First-principles data

amorphous Al89Hf6Zr5 oxide by r2SCAN (remark: a learned potential made the glass) -> static relative permittivity 9.79
melt-quenched amorphous Ge–As–Se (35 at.% Ge, 26 at.% As and 39 at.% Se) by r2SCAN (remark: a learned potential made the glass) -> static relative permittivity 15.213